{"compound": "Cu₂CdSnTe₄", "space_group": "No. 121", "system": "[001] axis strained uniaxially by +1.6%", "method": "BEEF-vdW", "lowest optical-branch frequency at the BZ center (negative for an imaginary mode) [cm⁻¹]": 39.15}
{"compound": "YHfSb", "space_group": "No. 129", "method": "HSE06", "lowest optical-branch frequency at the BZ center (negative for an imaginary mode) [cm⁻¹]": 90.34}
{"compound": "ordered Mg₀.₅Zn₀.₅O", "space_group": "No. 123", "system": "[110] axis strained uniaxially by +1.5%", "method": "PBEsol", "lowest optical-branch frequency at the BZ center (negative for an imaginary mode) [cm⁻¹]": 169.2, "orientation-averaged phonon thermal conductivity at 300 K [W m-1 K-1]": 14.92, "phonon thermal conductivity κph in the plane normal to c at 300 K [W m-1 K-1]": 15.51, "c-axis κ_lat at 300 K [W m-1 K-1]": 13.74, "average lattice thermal conductivity of the isotopically pure crystal at 300 K [W m-1 K-1]": 15.27}
{"compound": "Li₂CdGeSe₂Te₂", "space_group": "No. 42", "system": "under biaxial strain of +2% in the (010) plane, other dimensions fixed", "method": "PBEsol", "lowest optical-branch frequency at the BZ center (negative for an imaginary mode) [cm⁻¹]": 40.39}
{"compound": "RbLi₂BiBr₃Cl₃", "space_group": "No. 1", "method": "PBEsol", "lowest optical-branch frequency at the BZ center (negative for an imaginary mode) [cm⁻¹]": 38.26, "mean electronic dielectric constant ε∞": 3.169, "n∞ (orientational average)": 1.780}
{"compound": "Ga5In3Sb8", "space_group": "P3m1", "method": "PBEsol", "lowest optical-branch frequency at the BZ center (negative for an imaginary mode) [cm⁻¹]": 19.51}
{"compound": "BaCuGa", "space_group": "P-6m2", "system": "on the lattice of BaPdGa", "method": "SevenNet-l3i5 (machine-learned potential)", "lowest optical-branch frequency at the BZ center (negative for an imaginary mode) [cm⁻¹]": 70.99}
{"compound": "YCu₄Zn₂", "space_group": "No. 139", "system": "biaxially strained by +1.5% in the (001) plane", "method": "r2SCAN", "lowest optical-branch frequency at the BZ center (negative for an imaginary mode) [cm⁻¹]": 96.16}
{"compound": "wolframite-type InVO₄", "space_group": "No. 13", "system": "biaxially strained by +1.5% in the (001) plane", "method": "r2SCAN", "lowest optical-branch frequency at the BZ center (negative for an imaginary mode) [cm⁻¹]": 91.51, "mean electronic dielectric constant ε∞": 6.100, "n∞ (orientational average)": 2.470}
{"compound": "Ti₂CuGe", "space_group": "No. 123", "system": "biaxially strained by -0.5% in the (001) plane", "method": "optPBE-vdW", "lowest optical-branch frequency at the BZ center (negative for an imaginary mode) [cm⁻¹]": 119.0}
{"compound": "K₂RbLaI₆", "space_group": "No. 146", "method": "SevenNet-l3i5 (machine-learned potential)", "lowest optical-branch frequency at the BZ center (negative for an imaginary mode) [cm⁻¹]": 20.63}
{"compound": "cubic perovskite CsMgCl3", "space_group": "Pm-3m", "method": "LDA", "lowest optical-branch frequency at the BZ center (negative for an imaginary mode) [cm⁻¹]": 87.33}
{"compound": "HfZr₂", "space_group": "No. 191", "system": "under biaxial strain of -1.5% in the (0001) plane, other dimensions fixed", "method": "PBEsol", "lowest optical-branch frequency at the BZ center (negative for an imaginary mode) [cm⁻¹]": 83.50}
{"compound": "Pb₃CdTe₄", "space_group": "No. 47", "system": "biaxially strained by +1% in the (001) plane", "method": "r2SCAN", "lowest optical-branch frequency at the BZ center (negative for an imaginary mode) [cm⁻¹]": -50.58}
{"compound": "PbO", "space_group": "P63/mmc", "method": "PBEsol", "lowest optical-branch frequency at the BZ center (negative for an imaginary mode) [cm⁻¹]": -182.5}
{"compound": "ordered Na₁.₅Li₀.₅Se", "space_group": "No. 115", "method": "PBEsol", "lowest optical-branch frequency at the BZ center (negative for an imaginary mode) [cm⁻¹]": 80.96, "mean electronic dielectric constant ε∞": 4.054, "n∞ (orientational average)": 2.014, "signed birefringence (nε − nω)": -0.001}
{"compound": "AsSbOS₂", "space_group": "No. 129", "method": "HSE06+D3(BJ)", "lowest optical-branch frequency at the BZ center (negative for an imaginary mode) [cm⁻¹]": -247.7}
{"compound": "SrAl₂C₂", "space_group": "No. 164", "system": "biaxially strained by +0.5% in the (0001) plane", "method": "PBEsol", "lowest optical-branch frequency at the BZ center (negative for an imaginary mode) [cm⁻¹]": 143.7, "orientation-averaged phonon thermal conductivity at 300 K [W m-1 K-1]": 18.90, "phonon thermal conductivity κph in the plane normal to c at 300 K [W m-1 K-1]": 21.88, "c-axis κ_lat at 300 K [W m-1 K-1]": 12.94, "average lattice thermal conductivity of the isotopically pure crystal at 300 K [W m-1 K-1]": 19.06}
{"compound": "CdAg₂SnTe₄", "space_group": "No. 121", "method": "MACE-MPA-0 (machine-learned potential)", "lowest optical-branch frequency at the BZ center (negative for an imaginary mode) [cm⁻¹]": 31.66}
{"compound": "Ni2B", "space_group": "I4/mcm", "system": "at 6 GPa", "method": "LDA", "lowest optical-branch frequency at the BZ center (negative for an imaginary mode) [cm⁻¹]": 162.9}
{"compound": "Li₂MgI₄", "space_group": "No. 65", "system": "lattice parameters set to Li₂CdI₄ values", "method": "r2SCAN", "lowest optical-branch frequency at the BZ center (negative for an imaginary mode) [cm⁻¹]": 45.33, "mean electronic dielectric constant ε∞": 3.711, "n∞ (orientational average)": 1.927}
{"compound": "He", "space_group": "Pm-3n", "method": "LDA", "lowest optical-branch frequency at the BZ center (negative for an imaginary mode) [cm⁻¹]": 76.67}
{"compound": "Cd₂ZrN₂", "space_group": "No. 164", "method": "HSE06", "lowest optical-branch frequency at the BZ center (negative for an imaginary mode) [cm⁻¹]": 56.20}
{"compound": "Cd₃Se₂Te", "space_group": "No. 44", "method": "HSE06", "lowest optical-branch frequency at the BZ center (negative for an imaginary mode) [cm⁻¹]": 40.88}
{"compound": "AgBS₂", "space_group": "No. 15", "system": "biaxially strained by -1% in the (001) plane", "method": "HSE06+D3", "lowest optical-branch frequency at the BZ center (negative for an imaginary mode) [cm⁻¹]": 48.86}
{"compound": "ordered Mg₀.₅Cd₀.₅Se", "space_group": "No. 123", "method": "vdW-DF3-opt2", "lowest optical-branch frequency at the BZ center (negative for an imaginary mode) [cm⁻¹]": 45.66}
{"compound": "Ag₂PbS₃", "space_group": "No. 36", "system": "lattice parameters set to Ag₂GeS₃ values", "method": "r2SCAN", "remark": "doubtful: this method may have relaxed the cell to another structure than the given one", "lowest optical-branch frequency at the BZ center (negative for an imaginary mode) [cm⁻¹]": 26.52}
{"compound": "LaYPtPd", "space_group": "No. 216", "method": "PBEsol", "lowest optical-branch frequency at the BZ center (negative for an imaginary mode) [cm⁻¹]": 42.20}
{"compound": "Cd3ZnSe4", "space_group": "I-42m", "method": "r2SCAN", "lowest optical-branch frequency at the BZ center (negative for an imaginary mode) [cm⁻¹]": 46.64}
{"compound": "WMo₃SSe₇", "space_group": "No. 156", "method": "rVV10", "lowest optical-branch frequency at the BZ center (negative for an imaginary mode) [cm⁻¹]": 16.17}
{"compound": "rocksalt GaTe", "system": "-3% [111] uniaxial strain, lateral dimensions fixed", "method": "PBEsol", "lowest optical-branch frequency at the BZ center (negative for an imaginary mode) [cm⁻¹]": 98.79}
{"compound": "MgLu₃O", "space_group": "No. 221", "system": "biaxially strained by +1% in the (111) plane", "method": "PBEsol", "lowest optical-branch frequency at the BZ center (negative for an imaginary mode) [cm⁻¹]": 96.77}